DFT results

| formula | symmetry | functional | enthalpy of formation [eV/atom] | measured |
|---|---|---|---|---|
| SrMg5Pd2 | Immm, no. 71 | optPBE-vdW | -0.5 | - |
| Pb3Sn3Se4Te2 | C2/m, no. 12 | PET-OMAD-S (machine-learned potential) | -0.4 | - |
| CaRh5Sb2 | Immm, no. 71 | r2SCAN | -0.4 | - |
| Y8P4S3 | C2/m, no. 12 | r2SCAN | -2.0 | - |
| Ti3NTe | Cmcm, no. 63 | r2SCAN | -1.1 | - |
| alpha-quartz germanium oxide | P3121, no. 152 | r2SCAN+rVV10 | -1.8 | formation enthalpy -551 kJ/mol (hexagonal, 298 K) |
| TlSc2PuO8 | Cmmm, no. 65 | r2SCAN | -2.6 | - |
| ScNbO3 | Pmmn | r2SCAN | -3.2 | - |